Calculated properties

[revPBE+D3] CsNbB2O6 (Pmn21): unit cell volume = 300.8 Å³, number of formula units Z = 2, volume per atom = 15.04 Å³
[PET-MAD-S 1.6 (machine-learned potential)] Zn4SSe2Te (Pmm2): cell volume V (8 atoms) = 185.9 Å³